Within HSE, the gallium-sulfur pair (Ga(Ge)–S(Ge)) in diamond-cubic Ge (space group Fd3̄m) is found to have a total magnetization for charge state q = +1 of 0 μB, a total magnetization for charge state q = 0 of 1 μB and a total magnetization for charge state q = -1 of 0 μB.